Simulation summary

compound; space group; theory; result
CrVO4-type PVO4; -; PET-OMat-S (machine-learned potential); "conventional cell volume 271.5 Å³; number of formula units Z 4"
Lu3ScIn4; I4/mmm; DFT-PBEsol; "conventional cell volume (16 atoms) 372.6 Å³; volume per atom 23.28 Å³"
Fe4PtNi3; P4/mmm; DFT-PBEsol; conventional cell volume (8 atoms) 91.70 Å³
InGa3N3As; P3m1; SevenNet-l3i5 (machine-learned potential); "conventional cell volume 121.7 Å³; number of formula units Z 1"
HfAuCuIn; F-43m; DFT-r2SCAN; "conventional cell volume 283.3 Å³; number of atoms in the cell 16; volume per atom 17.70 Å³"
TiLi; P4/nmm; DFT-r2SCAN; "conventional cell volume 74.04 Å³; number of formula units Z 2"
C10H10N2O2; P21/c; r²SCAN+rVV10; "conventional cell volume 451.2 Å³; number of formula units Z 2"
Eu3AsBr3; Pm-3m; r²SCAN+rVV10; "conventional cell volume 224.6 Å³; number of atoms in the cell 7"
Ca3LaTaV2WO12; P21; r²SCAN+U; "conventional cell volume 480.8 Å³; number of atoms in the cell 40; volume per atom 12.02 Å³"
Pd2Ge; Pnma; MACE-MPA-0 (machine-learned potential); "conventional cell volume 186.1 Å³; number of atoms in the cell 12; volume per atom 15.51 Å³"
lanthanum yttriate; P3m1; vdW-DF-cx; "conventional cell volume 74.09 Å³; number of formula units Z 1; volume per atom 14.82 Å³"
LiSbSe2; R-3m; WC; conventional cell volume (hexagonal axes, Z = 3) 273.7 Å³
YSc2Al2N5; Cm; DFT-r2SCAN; conventional cell volume (20 atoms) 218.6 Å³
CsGeH3; R3m; r²SCAN+rVV10; conventional cell volume (hexagonal axes, Z = 3) 285.5 Å³
Ga2AlAsSb2; Imm2; PET-OMat-S (machine-learned potential); "conventional cell volume 334.2 Å³; number of formula units Z 2"
ordered SnTe0.5Se0.5; Pmc21; rev-vdW-DF2; "conventional cell volume 252.1 Å³; number of atoms in the cell 8"